First-principles data

With r2SCAN+U, we obtain for schafarzikite-type NiSb2O4 a unit cell volume (28 atoms) of 423.4 Å³.

Calculations on Ti2GaSeS2 (C2) with PET-OMat-S (machine-learned potential) yield a unit cell volume of 204.8 Å³ and a number of formula units Z of 2.